Calculated properties

MS0 run on AuInTe2 (P1), +0.8% biaxial strain in the (001) plane finished: average in-plane stress (tensile positive) = 0.386 GPa
PBEsol run on CsCrTe2 (R3m, #160), (0001)-plane biaxial strain: +0.5% finished: average in-plane stress (tensile positive) = 0.349 GPa